PET-OMat-S (machine-learned potential) predicts that MoMnB8 (#10) has a cell volume of 79.02 Å³ and a number of atoms in the cell of 10.
EAM (force field) gives MgAg2 (#63) a cell volume of 224.3 Å³ and a number of atoms in the cell of 12.
PET-OMAD-S (machine-learned potential) gives Pb3SnSeTe2S (#25) a cell volume (8 atoms) of 238.3 Å³.
r2SCAN meta-GGA gives SrCaRh4 (#216) a cell volume of 439.0 Å³ and a number of formula units Z of 4.
r2SCAN+D4 gives rock salt LaSe (#225) a cell volume of 225.7 Å³ and a number of formula units Z of 4.
PET-OMat-S (machine-learned potential) predicts that Na2SrPbI6 (#146) has a cell volume (hexagonal axes, 30 atoms) of 1300 Å³.
r2SCAN+rVV10 predicts that Pd3AgBi (#8) has a cell volume (10 atoms) of 170.8 Å³.
r2SCAN meta-GGA gives CrSb2 (C2/c) a cell volume of 305.9 Å³ and a number of atoms in the cell of 12.
r2SCAN meta-GGA gives La4MgRh (#216) a cell volume (Z = 16) of 2987 Å³.
r2SCAN+U gives HoFeO3 perovskite a cell volume (Z = 4) of 222.8 Å³.
DFT (PBEsol) gives BaAl2Ge2 (#69) a cell volume (Z = 4) of 449.9 Å³.
r2SCAN meta-GGA gives Sc2IrNiPt2 (#12) a cell volume of 193.0 Å³ and a number of atoms in the cell of 12.
rVV10 gives SbSeCl (#36) a cell volume of 344.1 Å³ and a number of atoms in the cell of 12.
r2SCAN meta-GGA gives SmN (#225) a cell volume of 128.8 Å³ and a number of atoms in the cell of 8.
PET-MAD-S 1.6 (machine-learned potential) predicts that HfZr2N3 (#11) has a cell volume of 143.9 Å³, a number of formula units Z of 2 and a volume per atom of 12.00 Å³.
r2SCAN meta-GGA predicts that AlSb (P4/mmm) has a cell volume of 102.1 Å³ and a number of atoms in the cell of 4.
SevenNet-l3i5 (machine-learned potential) gives Cu2CdVS2Se2 (#42) a cell volume of 694.7 Å³, a number of atoms in the cell of 32 and a volume per atom of 21.71 Å³.
r2SCAN+rVV10 gives Cs2Eu2OTe2 (#139) a cell volume of 483.3 Å³, a number of formula units Z of 2 and a volume per atom of 34.52 Å³.
r2SCAN meta-GGA predicts that Cs2Te (Cmcm) has a cell volume of 1458 Å³ and a number of atoms in the cell of 24.
r2SCAN+rVV10 predicts that AsSeS (#12) has a cell volume (Z = 4) of 271.8 Å³ and a volume per atom of 22.65 Å³.
r2SCAN+D4 predicts that zinc-blende SrO (F-43m) has a cell volume (Z = 4) of 173.0 Å³ and a volume per atom of 21.62 Å³.
revTPSS predicts that Cd3SSeTe (#44) has a cell volume of 357.9 Å³ and a number of atoms in the cell of 12.
r2SCAN+rVV10 predicts that Cs2Rb2NiPdSe4 (#25) has a cell volume of 296.9 Å³ and a number of formula units Z of 1.
DFT (PBE) gives K2AgAs (#63) a cell volume (Z = 4) of 493.8 Å³.